Formula & Symmetry & Method & Result \\
\hline
NbK5O5 & C2/c & r²SCAN & hole mass along an axis tilted 15° from [10−1] 8.2 m_0 \\
C6I2F4 & P21/c & r2SCAN+rVV10 & m*_h,b 1.8 m_0; m_h* (16° from c) 2.7 m_0; effective mass of holes at 16° to the bc-plane normal 4.5 m_0 \\
Cr2NiSrO8 & R-3 & r2SCAN+U & m_h* (ab plane) 2.8 m_0 \\
HfY2K2Se6 & C2/m & r2SCAN+rVV10 & m*_h,b 0.42 m_0; effective mass of holes in the a direction 0.49 m_0; m_h* (⊥ ab plane) 8.8 m_0 \\